Computed values

At the r²SCAN+rVV10 level, Cmcm LaRh(001) on I4/mmm Ba2ZrO4(001) (remark: this method failed a lab check: work of separation) shows a work of separation of 1.08 J/m².